First-principles data

1. Ba5SnCl5 [C2/m]: r²SCAN+rVV10 per-atom electron population of the occupied Ba(5p) states 5.9, barium 5p band centre (filled states only, Fermi level at zero) -15.05 eV, per-atom electron population of the occupied Sn(5s) states 1.7, tin 5s band centre (filled states only, Fermi level at zero) -6.76 eV, per-atom electron population of the occupied Sn(5p) states 4.5, tin 5p band centre (filled states only, Fermi level at zero) -1.37 eV
2. RbI2Br [Pnma]: r²SCAN+rVV10 per-atom electron population of the occupied Rb(4p) states 6.0, occupied Rb 4p band center relative to the valence band maximum -9.74 eV, per-atom electron population of the occupied I(5p) states 5.1, occupied I 5p band center relative to the valence band maximum -1.58 eV, per-atom electron population of the occupied Br(4p) states 5.6, occupied Br 4p band center relative to the valence band maximum -1.35 eV